DFT results

monoclinic MgMn2O4 (space group Cc, no. 9); r2SCAN+U; d_NN(Mn–O): 1.89 Å; d_NN(Mg–O): 1.97 Å
tetragonal Cu3AlSe4 (space group I-42m, no. 121); r2SCAN meta-GGA; d_NN(Cu–Se): 2.38 Å; d_NN(Al–Se): 2.40 Å
monoclinic Na2Dy2B2TeO10 (space group P21/c, no. 14); r2SCAN meta-GGA; d_NN(B–O): 1.35 Å; d_NN(Te–O): 1.90 Å; d_NN(Dy–O): 2.20 Å; d_NN(Na–O): 2.31 Å
tetragonal RuTaO4 (space group I41md, no. 109); r2SCAN meta-GGA; d_NN(Ta–O): 1.93 Å; d_NN(Ru–O): 1.96 Å
trigonal CsPuVCl6 (space group P312, no. 149); r2SCAN+U; d_NN(V–Cl): 2.52 Å; d_NN(Pu–Cl): 2.74 Å; d_NN(Cs–Cl): 3.49 Å
C10H8Br2CdI2N2 (space group P21/c); r2SCAN+rVV10; d_NN(H–C): 1.08 Å; d_NN(N–C): 1.34 Å; smallest carbon–carbon separation d_min: 1.39 Å; d_NN(C–Br): 1.89 Å; d_NN(N–Cd): 2.43 Å; d_NN(H–I): 2.80 Å